Al1 Fe1 O8 W2 (space group P-1); r2SCAN+U; B/G ratio 2.20; compressional wave velocity 6.84 km/s; vt 3.64 km/s; Debye velocity 4.07 km/s; Debye temp. 555 K; minimal lattice thermal conductivity (k_min) 1.6 W/(m·K)
K2AgSnCl8 (space group P-1); r2SCAN+rVV10; principal EFG component Vzz at the K site 0.96 ×10²¹ V/m²; electric field gradient asymmetry η at the potassium nucleus 0.48; abs(CQ) for K 1.39 MHz; highest nuclear quadrupole resonance frequency of potassium 0.723 MHz; principal EFG component Vzz at the Ag site 3.90 ×10²¹ V/m²; electric field gradient asymmetry η at the silver nucleus 0.59
Cr1 Nb2 Ru1 (space group P4/mmm); DFT (r2SCAN); principal EFG component Vzz at the Nb site -0.39 ×10²¹ V/m²; electric field gradient asymmetry η at the niobium nucleus 0.00; abs(CQ) for Nb 2.99 MHz; highest nuclear quadrupole resonance frequency of niobium 0.499 MHz; principal EFG component Vzz at the Cr site 2.03 ×10²¹ V/m²; electric field gradient asymmetry η at the chromium nucleus 0.00
SrPb2Se3 (space group Immm); hybrid DFT (HSE06); crystal density 6.836 g/cm3; mean nearest-neighbor separation 3.098 Å; cell length a 4.392 Å; b-axis length 6.196 Å; c lattice constant 13.19 Å; mean distance between the lead site and the 6 closest atoms 3.101 Å
Ba2 Ga1 Te5 Ti1 (space group Cmc21); r2SCAN+rVV10; C44 12.6 GPa; C55 31.9 GPa; C66 22.0 GPa
Cu2 In1 Sm2 (space group P4/mbm); DFT (r2SCAN); Sm 5d projected DOS at the Fermi level (states/eV per Sm atom) 1.07; Cu 3d projected DOS at the Fermi level (states/eV per Cu atom) 0.092; In 5s projected DOS at the Fermi level (states/eV per In atom) 0.025; In 5p projected DOS at the Fermi level (states/eV per In atom) 0.59
Bi1 La3 Te2 (space group Immm); r2SCAN+rVV10; La 5d projected DOS at the Fermi level (states/eV per La atom) 0.78; La 4f projected DOS at the Fermi level (states/eV per La atom) 0.18; Bi 6s projected DOS at the Fermi level (states/eV per Bi atom) 0.004; Bi 6p projected DOS at the Fermi level (states/eV per Bi atom) 0.11; Te 5s projected DOS at the Fermi level (states/eV per Te atom) 0.003; Te 5p projected DOS at the Fermi level (states/eV per Te atom) 0.061
Ba4 O6 Pd1 (space group R-3c), valence-band holes; HSE06 with spin–orbit coupling; S at carrier concentration 1e+18 cm⁻³ and T = 900 K 703 uV/K; S at carrier concentration 1e+19 cm⁻³ and T = 900 K 505 uV/K; S at carrier concentration 1e+20 cm⁻³ and T = 900 K 311 uV/K; S at carrier concentration 1e+21 cm⁻³ and T = 900 K 144 uV/K